Calculated properties

According to HSE12s, cubic W4NiGaS8 (space group #216) has a cell volume V (56 atoms) of 951.7 Å³. According to LAK, monoclinic In4GaAlP6 (space group #8) has a unit cell volume (Z = 2) of 591.4 Å³. According to GFN1-xTB (tight binding), trigonal SiGe11 (space group #156) has a conventional cell volume (12 atoms) of 289.5 Å³. According to r²SCAN, β-FeB has a unit cell volume of 65.04 Å³, a number of formula units Z of 4 and a volume per atom of 8.130 Å³.